W4S5Se3 [Cm, #8]; MACE-MPA-0+D3(BJ) (machine-learned potential); cell volume V 444.8 Å³; number of formula units Z 2
alpha-NaAlO2 [R-3m]; r2SCAN meta-GGA; unit cell volume (hexagonal axes) 112.7 Å³; number of atoms in the cell 12; volume per atom 9.390 Å³
Ca4BiTeSBr [I-4m2, #119]; r2SCAN+SOC; unit cell volume 476.1 Å³; number of formula units Z 2
Mn2Pd3Zn [P2/m, #10]; r2SCAN meta-GGA; unit-cell volume 86.82 Å³; number of atoms in the cell 6
PdNi3 [Cmmm, #65]; PET-OMat-S (machine-learned potential); unit cell volume 96.39 Å³; number of formula units Z 2; volume per atom 12.05 Å³
RbTlNpF6 [P-31c, #163]; r2SCAN meta-GGA; cell volume (18 atoms) 378.0 Å³
Ba12Pd23B [P3m1, #156]; r2SCAN meta-GGA; unit-cell volume (36 atoms) 783.0 Å³; volume per atom 21.75 Å³
SrLaGaO4 [I4mm]; DFT (PBEsol); cell volume V (14 atoms) 184.1 Å³; volume per atom 13.15 Å³